Y4Cu2Cd3 (P2/m)
functional: isotropic Eliashberg theory in r²SCAN
isotropic Eliashberg T$_{c}$: 0.9 K

ThCoSn (P-62m)
functional: isotropic Eliashberg theory in PBEsol
isotropic Eliashberg T$_{c}$: 0.0 K

Ti8N7 (Fm-3m), spin-orbit: if heavy
functional: isotropic Eliashberg theory in r²SCAN
isotropic Eliashberg T$_{c}$: 20.9 K

Sc$_{5}$SiSe$_{5}$ (C2/m)
functional: isotropic Eliashberg theory in r²SCAN
isotropic Eliashberg T$_{c}$: 0.0 K